Sr2Au4GeSi3 [No. 115] by r²SCAN -> distance between the nearest gold and silicon atoms 2.47 Å, distance between the nearest gold and germanium atoms 2.61 Å, distance between the nearest strontium and gold atoms 3.36 Å
CuNiS4 [C2/c] by r²SCAN+rVV10 -> first-neighbor distance r(S–S) 2.06 Å, distance between the nearest nickel and sulfur atoms 2.16 Å, distance between the nearest copper and sulfur atoms 2.22 Å
Sr2La3CoFe4O15 [No. 160] by r²SCAN+U -> distance between the nearest iron and oxygen atoms 1.89 Å, distance between the nearest cobalt and oxygen atoms 1.90 Å, distance between the nearest lanthanum and oxygen atoms 2.60 Å, distance between the nearest strontium and oxygen atoms 2.65 Å
IrI2Br [No. 12] by r²SCAN+rVV10 -> distance between the nearest iridium and bromine atoms 2.53 Å, distance between the nearest iridium and iodine atoms 2.64 Å
NaScF4 [No. 144] by r²SCAN -> distance between the nearest scandium and fluorine atoms 2.02 Å, distance between the nearest sodium and fluorine atoms 2.28 Å
Tl3PbCu2F9 [No. 12] by r²SCAN -> distance between the nearest copper and fluorine atoms 1.85 Å, distance between the nearest lead and fluorine atoms 2.25 Å, distance between the nearest thallium and fluorine atoms 2.53 Å
Cu5Si [No. 65] by r²SCAN -> distance between the nearest copper and silicon atoms 2.49 Å, first-neighbor distance r(Cu–Cu) 2.50 Å
La3Y5S8 [R-3m] by r²SCAN -> distance between the nearest yttrium and sulfur atoms 2.75 Å, distance between the nearest lanthanum and sulfur atoms 2.91 Å
Pu2F5 [Ibam] by r²SCAN+U -> distance between the nearest plutonium and fluorine atoms 2.45 Å
Na4Mn3PaSe8 [R-3m] by r²SCAN -> distance between the nearest manganese and selenium atoms 2.65 Å, distance between the nearest protactinium and selenium atoms 2.78 Å, distance between the nearest sodium and selenium atoms 2.94 Å
ThPd6Pb [No. 123] by r²SCAN -> distance between the nearest palladium and lead atoms 2.91 Å, first-neighbor distance r(Pd–Pd) 2.91 Å, distance between the nearest thorium and palladium atoms 2.92 Å
SnS [No. 160] by r²SCAN+rVV10 -> distance between the nearest tin and sulfur atoms 2.77 Å
Ca4SiP4 [P-43n] by r²SCAN -> distance between the nearest silicon and phosphorus atoms 2.25 Å, distance between the nearest calcium and phosphorus atoms 2.91 Å
Hf7As4 [No. 12] by r²SCAN -> distance between the nearest hafnium and arsenic atoms 2.63 Å
NaZnPO4 [I-4] by r²SCAN -> distance between the nearest phosphorus and oxygen atoms 1.54 Å, distance between the nearest zinc and oxygen atoms 1.95 Å, distance between the nearest sodium and oxygen atoms 2.31 Å
Ti3Pd2Al3 [Immm] by r²SCAN -> distance between the nearest palladium and aluminum atoms 2.65 Å, distance between the nearest titanium and palladium atoms 2.71 Å, first-neighbor distance r(Ti–Ti) 2.79 Å, distance between the nearest titanium and aluminum atoms 2.80 Å
CuSn2 [I4/mcm] by r²SCAN -> first-neighbor distance r(Cu–Cu) 2.72 Å, distance between the nearest copper and tin atoms 2.87 Å
Ag6TeSe2 [No. 15] by r²SCAN -> distance between the nearest silver and selenium atoms 2.60 Å, distance between the nearest silver and tellurium atoms 2.80 Å
Ba2Mg2MnF10 [No. 12] by r²SCAN+U -> distance between the nearest magnesium and fluorine atoms 1.92 Å, distance between the nearest manganese and fluorine atoms 2.04 Å, distance between the nearest barium and fluorine atoms 2.60 Å
K2Pb2Ge2O7 [No. 147] by r²SCAN -> distance between the nearest germanium and oxygen atoms 1.75 Å, distance between the nearest lead and oxygen atoms 2.20 Å, distance between the nearest potassium and oxygen atoms 2.82 Å
C15H16N2O4S [P-1] by r²SCAN+rVV10 -> distance between the nearest hydrogen and nitrogen atoms 1.03 Å, distance between the nearest carbon and hydrogen atoms 1.08 Å, distance between the nearest carbon and oxygen atoms 1.21 Å, distance between the nearest carbon and nitrogen atoms 1.34 Å, first-neighbor distance r(C–C) 1.39 Å, distance between the nearest carbon and sulfur atoms 1.68 Å
La12ZrIn3 [P4/mmm] by r²SCAN -> distance between the nearest lanthanum and indium atoms 3.57 Å, first-neighbor distance r(La–La) 3.57 Å, distance between the nearest lanthanum and zirconium atoms 3.57 Å
HgZnTe2 [No. 115] by r²SCAN+rVV10 -> distance between the nearest zinc and tellurium atoms 2.65 Å, distance between the nearest mercury and tellurium atoms 2.81 Å
CaLaPd8B2 [P6/mmm] by r²SCAN -> distance between the nearest palladium and boron atoms 2.15 Å, first-neighbor distance r(Pd–Pd) 2.73 Å, distance between the nearest calcium and palladium atoms 3.10 Å, distance between the nearest lanthanum and palladium atoms 3.15 Å